{"compound": "R8 Ge", "method": "GFN1-xTB (tight binding)", "volume of the unit cell (hexagonal axes) [Å³]": 538.2, "number of atoms in the cell": 24, "volume per atom [Å³]": 22.42}
{"compound": "Ta2As3P", "space_group": "Cm", "method": "DFT (PBEsol)", "volume of the unit cell [Å³]": 206.0, "number of atoms in the cell": 12}
{"compound": "intermetallic Tm6Ni13Zn3", "space_group": "R-3m", "method": "r2SCAN meta-GGA", "unit cell volume (hexagonal axes) [Å³]": 1034, "number of atoms in the cell": 66}
{"compound": "aluminum tantalum oxide (AlTaO4)", "space_group": "Cmc21", "method": "DFT (PBE)", "cell volume [Å³]": 294.0, "number of formula units Z": 4}
{"compound": "GaAl2P2N", "space_group": "I-4m2", "method": "DFT (PBEsol)", "unit cell volume (Z = 2) [Å³]": 195.7}
{"compound": "lithium barium tin selenide (Li2BaSnSe4)", "space_group": "I-42m", "method": "r2SCAN+rVV10", "volume of the unit cell (16 atoms) [Å³]": 428.2}
{"compound": "intermetallic VTi5Al2", "space_group": "R-3m", "method": "MACE-MPA-0 (machine-learned potential)", "conventional cell volume (hexagonal axes, 24 atoms) [Å³]": 377.4}
{"compound": "intermetallic TaSn2", "space_group": "P6422", "method": "r2SCAN+SOC", "volume of the conventional unit cell [Å³]": 185.0, "number of atoms in the cell": 9, "volume per atom [Å³]": 20.55}
{"compound": "zinc scandium tin nitride (ZnSc2SnN4)", "space_group": "I-4", "method": "r2SCAN meta-GGA", "unit-cell volume [Å³]": 223.5, "number of atoms in the cell": 16}
{"compound": "intermetallic U2RuGa8", "space_group": "P4/mmm", "method": "r2SCAN meta-GGA", "unit-cell volume (11 atoms) [Å³]": 204.2}
{"compound": "Pt4InGa3Ge4", "space_group": "P-43m", "method": "MACE-MPA-0 (machine-learned potential)", "volume of the conventional unit cell [Å³]": 225.5, "number of formula units Z": 1, "volume per atom [Å³]": 18.79}
{"compound": "NaCaScF6", "space_group": "P3", "method": "DFT-LDA", "volume of the unit cell [Å³]": 94.91, "number of atoms in the cell": 9, "volume per atom [Å³]": 10.55}
{"compound": "zirconium titanium nitride (Zr4TiN)", "space_group": "C2/c", "method": "r2SCAN meta-GGA", "conventional cell volume [Å³]": 460.3, "number of atoms in the cell": 24, "volume per atom [Å³]": 19.18}
{"compound": "CuHg(SeO3)2", "space_group": "P21/c", "method": "revPBE", "remark": "it relaxed far from the starting structure", "unit cell volume [Å³]": 962.8, "number of formula units Z": 4}
{"compound": "intermetallic Mg3Cu4Sn", "space_group": "I4/mmm", "method": "DFT (PBEsol)", "unit cell volume [Å³]": 245.0, "number of formula units Z": 2}
{"compound": "Li5Pd6Pb6", "space_group": "R-3", "method": "r2SCAN meta-GGA", "unit-cell volume (hexagonal axes, 51 atoms) [Å³]": 979.2}
{"compound": "CoPSe", "space_group": "P213", "method": "HSE06 hybrid DFT", "cell volume V (Z = 4) [Å³]": 172.1}
{"compound": "BiSbSeTe2", "space_group": "Pm", "method": "PET-OMAD-S+D3(BJ) (machine-learned potential)", "unit cell volume (Z = 2) [Å³]": 290.1}
{"compound": "lithium niobium oxide (Li2NbO3)", "space_group": "C2/m", "method": "r2SCAN+D4", "volume of the conventional unit cell [Å³]": 227.0, "number of atoms in the cell": 24}
{"compound": "CsCl-type TmCd", "method": "DFT (PBEsol)", "volume of the unit cell [Å³]": 50.49, "number of formula units Z": 1, "volume per atom [Å³]": 25.25}
{"compound": "intermetallic Ti3Mn", "space_group": "Immm", "method": "r2SCAN meta-GGA", "conventional cell volume [Å³]": 121.2, "number of atoms in the cell": 8, "volume per atom [Å³]": 15.14}
{"compound": "Fe2AlSb", "space_group": "P3m1", "method": "r2SCAN+rVV10", "unit-cell volume [Å³]": 139.1, "number of atoms in the cell": 8}
{"compound": "HfPtNi2Si4", "space_group": "Pm", "method": "DFT (PBEsol)", "unit cell volume (8 atoms) [Å³]": 114.2}
{"compound": "TiV2Si2C5", "space_group": "P3m1", "method": "DFT-LDA", "cell volume [Å³]": 109.3, "number of atoms in the cell": 10, "volume per atom [Å³]": 10.93}
{"compound": "A15 Ta3Au", "method": "PET-OMat-S (machine-learned potential)", "conventional cell volume [Å³]": 143.4, "number of formula units Z": 2}
{"compound": "Cr3Si-type Nb3Al", "method": "DFT (PBEsol)", "unit cell volume (Z = 2) [Å³]": 136.1, "volume per atom [Å³]": 17.01}
{"compound": "copper cadmium tin antimonide (CuCdSn2Sb4)", "space_group": "I-4", "method": "rev-vdW-DF2", "volume of the unit cell [Å³]": 538.0, "number of atoms in the cell": 16}
{"compound": "yttrium platinum silicide (YPt2Si)", "space_group": "P63/mmc", "method": "r2SCAN meta-GGA", "cell volume V [Å³]": 145.0, "number of formula units Z": 2}
{"compound": "thallium copper iodide (TlCu2I3)", "space_group": "Cmcm", "method": "r2SCAN+rVV10", "unit cell volume (Z = 4) [Å³]": 751.2}
{"compound": "intermetallic Ni4In7Sn", "space_group": "P-43m", "method": "r2SCAN meta-GGA", "cell volume (12 atoms) [Å³]": 234.8, "volume per atom [Å³]": 19.57}
{"compound": "HfZrSe2Te2", "space_group": "P3m1", "method": "DFT-LDA", "conventional cell volume [Å³]": 154.1, "number of atoms in the cell": 6}
{"compound": "In4S3Te3", "space_group": "C2/m", "method": "r2SCAN+D3(BJ)", "unit cell volume [Å³]": 556.7, "number of formula units Z": 2}